Simulation summary

Compound	Space group	Case	Functional	Remark	VBM depth below vacuum [eV]
(100)-oriented tetragonal CaCu$_2$GeS$_4$ surface	I-42m	11.6 Å slab	DFT (r2SCAN)	-	5.11
(11-20)-oriented rhombohedral Cs$_2$K$_2$HgSb$_2$ surface	R-3m	15.2 Å slab	hybrid DFT (HSE06)	-	3.09
(001)-oriented triclinic ordered Hf$_{0.875}$Zr$_{0.125}$O$_2$ surface	P1	terminated by 2 O over 2 O, 2 Hf and HfZr, from the bulk band edges	hybrid DFT (HSE06)	-	8.64
(331)-oriented cubic Cs$_2$TaCl$_6$ surface	Fm-3m	terminated by 2 Cl over CsCl, from the bulk band edges	r2SCAN+rVV10	-	4.27
MgMnGa4Se8	P-4	(102) surface, ending in Se over MgGa2Se3, from the bulk band edges	r2SCAN+rVV10	-	6.28
(0001)-oriented hexagonal Ca$_6$GaN$_5$ surface	P6$_3$/mcm	terminated by a half-occupied layer of Ca over 2 N, from the bulk band edges	DFT (r2SCAN)	The ionisation energy lies outside the usual range, so it may be wrong	2.49
(10-10)-oriented hexagonal Rb$_3$W$_2$Cl$_9$ surface	P6$_3$/mmc	terminated by a half-occupied layer of RbCl over 2 Cl, from the bulk band edges	r2SCAN+U+rVV10	-	5.69
(21-31)-oriented rhombohedral Sr$_6$Rh$_5$O$_{15}$ surface	R32	terminated by O (out of RhO$_2$) over Sr (out of SrO), a half-occupied layer of O, Rh, SrO, RhO, 2 O and RhO$_2$, from the bulk band edges	hybrid DFT (HSE06)	-	4.83
(001)-oriented tetragonal AlPS$_4$ surface	P-42c	-	r2SCAN+rVV10	-	6.49
(10-11)-oriented rhombohedral RbYS$_2$ surface	R-3m	terminated by a half-occupied layer of Rb over S, from the bulk band edges	r2SCAN+rVV10	-	4.55
RbGd2CuS4	Cmcm	(130) surface, ending in half a plane of Cu over Rb, from the bulk band edges	hybrid DFT (HSE06)	-	4.79